Calculated properties

When Ag₃AuMg [No. 63] is calculated with r2SCAN, the unscreened Drude ħω_p is 7.11 eV, the minimum unscreened plasma energy over polarizations is 6.69 eV, the −ε1/ε2 at 633 nm is 4.7, the solar-weighted absorptance of an optically thick sample is 14 %, the daylight transmittance of a 10 nm film is 51 % and the spectral width of the indefinite-permittivity range is 0.00 eV.